Computed values

compound  symmetry  functional  result
Pt2SnSb  P-6m2  r²SCAN  Fermi-level density of states g(EF) in the presence of SOC 0.36 per eV per atom
La2PdPtSb2  P3m1  r2SCAN+rVV10  Fermi-level density of states g(EF) in the presence of SOC 0.17 per eV per atom
V3W  Immm  r²SCAN  Fermi-level density of states g(EF) in the presence of SOC 1.26 per eV per atom; E_coh with spin-orbit coupling 5.41 eV per atom
Pd6Ag5Bi  Cmmm  r²SCAN  Fermi-level density of states g(EF) in the presence of SOC 0.31 per eV per atom
V2WZn  P4/mmm  r²SCAN  Fermi-level density of states g(EF) in the presence of SOC 0.25 per eV per atom; E_coh with spin-orbit coupling 4.61 eV per atom
Y2Ir5InGa2  P4/mbm  r²SCAN  Fermi-level density of states g(EF) in the presence of SOC 0.43 per eV per atom
Ag3ReBr2Cl6  C2/m  r2SCAN+rVV10  Fermi-level density of states g(EF) in the presence of SOC 0.32 per eV per atom
CoBi3  P21/c  r2SCAN+rVV10  Fermi-level density of states g(EF) in the presence of SOC 0.52 per eV per atom